Sr6YScB6O18 (space group R-3), temperature: 600 K by r²SCAN => 100 × F_cubic/F_harmonic at classical thermal displacements 19, four-phonon percentage of the total scattering rate of heat-carrying phonons 23, percentage of κ_lat carried by phonon coherences 50
MgY2P (space group R-3m) by r²SCAN+rVV10 => g(EF) 0.59 per eV per atom
Ga3Zn5Th8Si10 (space group Amm2) by r²SCAN => density 8.33 g/cm^3, ΔE vs. competing phases 34 meV atom⁻¹, cohesive energy per atom 4.83 eV/atom, density of states at the Fermi level 0.55 per eV per atom
Bi5Ta3In (space group P6/mmm), biaxial ε∥ = -2%, (10-10) plane by LDA => D(E) averaged from about 0.2 eV below to about 0.2 eV above EF 0.520 states/eV per atom
SnFe4P12 (space group Im-3) by r²SCAN => free-carrier plasma frequency 0.69 eV, rms band velocity at the Fermi level 1.37 ×10⁵ m/s, product of resistivity and mean free path 160 ×10⁻¹⁶ Ω m²
Sn2RhMg (space group Cmcm) by r²SCAN (remark: metallic, and in good metals electrons carry most of the heat) => Pugh's ratio B/G 2.33, longitudinal speed of sound 4.46 km/s, shear wave velocity 2.33 km/s, mean acoustic wave velocity 2.61 km/s, Debye characteristic temperature 284 K, minimum lattice thermal conductivity 0.68 W/(m K)
Tl2LiNaCl8 (space group I-4) by r²SCAN+rVV10 => EFG tensor eigenvalue Vzz for Na 0.53 ×10²¹ V/m², EFG asymmetry (Na) 0.00, unsigned quadrupole coupling constant (QCC) of Na 1.32 MHz, highest NQR transition frequency for Na 0.661 MHz, EFG tensor eigenvalue Vzz for Li 0.076 ×10²¹ V/m², EFG asymmetry (Li) 0.00
CoCeGe3 (space group I4mm), uniaxial [100] strain of +0.5% by HSE06 => calculated energy gap 0.00 eV; vs expt.: unstrained CoCeGe3 (BaNiSn3 type, I4mm): band gap 0 eV (a metal, no gap)
tetragonal Ga2AsP(112) [zincblende (110)]/tetragonal CuInSe2(110), fit 2 by HSE06 (remark: not checked against measurements) => valence-band edge of Ga2AsP above that of CuInSe2 -0.07 eV, conduction-band edge of Ga2AsP above that of CuInSe2 0.96 eV
Ni3Sr2Ge5 (space group Ibam) by r²SCAN => avg. Bader charge (Sr) 1.34 e, avg. Bader charge (Ni) -0.37 e, avg. Bader charge (Ge) -0.32 e
bixbyite In2O3 (space group Ia-3), vacancy of In next to a vacancy of O by HSE06 (remark: the host may rearrange around v_In–v_O(+3); v_In(+2) can rearrange into a lower defect; the host may rearrange around v_In(+2)) => pair binding energy (positive if bound) for Fermi level at the host's own trapped hole's level 0.38 eV
PbZn2B2O6 (space group Pccn) by r²SCAN => calculated min. direct gap 3.93 eV, calculated band-gap energy (incl. SOC) 3.72 eV
MnMg2CaSe4 (space group Fmmm) by LDA => magnetic moment 0.00 Bohr magnetons per atom
Al2GaB2As5 (space group R3m), lattice parameters set to InAl2B2As5 values by r²SCAN => average nearest-neighbor distance ⟨dNN⟩ 2.270 angstrom, Ga-site bond length averaged over the 4 nearest neighbours 2.433 angstrom
MgBaSbF (space group P4/nmm) by HSE06 => calculated energy gap 1.75 eV
Pu2PaRb3Te6 (space group C2/m) by r²SCAN+rVV10 => local magnetic moment on Pa 1.19 μB, local magnetic moment on Pu 5.24 μB